First-principles data

Within PBEsol, AuBC4N4 (space group P-43m, no. 215) is found to have a unit cell volume (10 atoms) of 178.9 Å³.
Within r2SCAN, Fe2PdRh6 (space group C2/m, no. 12) is found to have a conventional cell volume of 245.2 Å³ and a number of formula units Z of 2.
Cd3PbS4 (space group Pm-3m, no. 221) was studied in MACE-MPA-0 (machine-learned potential), where its cell volume equals 178.6 Å³, its number of formula units Z equals 1 and its volume per atom equals 22.33 Å³.
Zr3TaC4 (space group Pm-3m) was studied in r2SCAN, where its cell volume V equals 100.0 Å³ and its number of formula units Z equals 1.
Within r2SCAN, arsenic telluride (space group R-3c, no. 167) is found to have a conventional cell volume (hexagonal axes, Z = 6) of 914.1 Å³ and a volume per atom of 30.47 Å³.
B5GdO9 (space group P1, no. 1) was studied in r2SCAN, where its conventional cell volume equals 122.8 Å³ and its number of formula units Z equals 1.
Within PBE0-1/3, O6SSnSr (space group P312, no. 149) is found to have a volume of the conventional unit cell (Z = 1) of 113.5 Å³.
MoPt3 (space group Pmmn, no. 59) was studied in MS-B86bl, where its unit cell volume (Z = 2) equals 119.4 Å³ and its volume per atom equals 14.93 Å³.
calcium orthovanadate (space group C2/m, no. 12) was studied in r²SCAN+U, where its unit cell volume (Z = 2) equals 335.7 Å³.
B2Nb4SiW (space group I4/mcm, no. 140) was studied in r2SCAN, where its volume of the unit cell equals 443.2 Å³, its number of atoms in the cell equals 32 and its volume per atom equals 13.85 Å³.
Within r²SCAN+rVV10, Ag2AsIn (space group Amm2, no. 38) is found to have a cell volume V (Z = 8) of 697.3 Å³.
Within PET-OMAD-S (machine-learned potential), CuMo (space group Pnma, no. 62) is found to have a volume of the conventional unit cell (Z = 8) of 214.7 Å³.
Within r2SCAN, HfLaN2 (space group R-3m, no. 166) is found to have a conventional cell volume (hexagonal axes) of 171.7 Å³, a number of atoms in the cell of 12 and a volume per atom of 14.31 Å³.
Within PBEsol, BaIn2 (space group Imma, no. 74) is found to have a volume of the conventional unit cell (12 atoms) of 373.9 Å³ and a volume per atom of 31.16 Å³.
Within r²SCAN+rVV10, BrLa3S4 (space group Pnma, no. 62) is found to have a volume of the unit cell of 826.2 Å³ and a number of atoms in the cell of 32.
FLi3O (space group R-3m, no. 166) was studied in r2SCAN, where its volume of the conventional unit cell (hexagonal axes) equals 258.6 Å³, its number of atoms in the cell equals 30 and its volume per atom equals 8.620 Å³.
Within MACE-MPA-0 (machine-learned potential), AgGeLiTe4Zn (space group I-4, no. 82) is found to have a unit cell volume of 495.9 Å³ and a number of atoms in the cell of 16.
C14H15N5S (space group P-1, no. 2) was studied in r²SCAN+rVV10, where its cell volume equals 648.9 Å³, its number of formula units Z equals 2 and its volume per atom equals 9.270 Å³.
Within mBEEF, zincblende zinc selenide (space group F-43m, no. 216) is found to have a cell volume V of 187.9 Å³ and a number of formula units Z of 4.
Ta3W5 (space group Pmm2, no. 25) was studied in r2SCAN, where its unit cell volume equals 134.8 Å³ and its number of atoms in the cell equals 8.
vacancy-ordered double perovskite rubidium hexachloroplatinate was studied in PBE, where its cell volume equals 1072 Å³ and its number of atoms in the cell equals 36.
AuBa2BrO2 (space group R-3m, no. 166) was studied in r2SCAN, where its cell volume V (hexagonal axes, Z = 3) equals 487.4 Å³.
Al3Cu2Rh (space group P4/mmm, no. 123) was studied in PET-OMAD-S (machine-learned potential), where its unit-cell volume equals 77.82 Å³ and its number of atoms in the cell equals 6.
BaF6Rb2Zn (space group P4/mmm, no. 123) was studied in PBE, where its unit-cell volume equals 213.5 Å³ and its number of atoms in the cell equals 10.
Sc3InN4 (space group C2/c) was studied in PBEsol, where its unit cell volume equals 369.4 Å³ and its number of formula units Z equals 4.
Within r²SCAN+rVV10, BF7Sn2 (space group C2, no. 5) is found to have a conventional cell volume (40 atoms) of 641.6 Å³ and a volume per atom of 16.04 Å³.
O6Pb2SnTi (space group P4/mmm, no. 123) was studied in MACE-MPA-0+D3(BJ) (machine-learned potential), where its volume of the conventional unit cell (Z = 1) equals 130.0 Å³.
Within optB88-vdW, ZrTi3O2S2 (space group P3m1) is found to have a unit cell volume of 104.1 Å³, a number of formula units Z of 1 and a volume per atom of 13.02 Å³.
Within PBE, lutetium niobate (space group P2_1, no. 4) is found to have a cell volume V (12 atoms) of 143.8 Å³ and a volume per atom of 11.98 Å³.
Within r²SCAN+rVV10, Cd8Te7Se (space group F-43m) is found to have a volume of the conventional unit cell of 2164 Å³ and a number of atoms in the cell of 64.
Within PET-MAD-S 1.6 (machine-learned potential), chalcostibite copper antimony disulfide (space group Pnma, no. 62) is found to have a unit cell volume of 335.0 Å³ and a number of atoms in the cell of 16.
B6TaTiW (space group R3m, no. 160) was studied in r2SCAN, where its cell volume V (hexagonal axes) equals 236.5 Å³ and its number of atoms in the cell equals 27.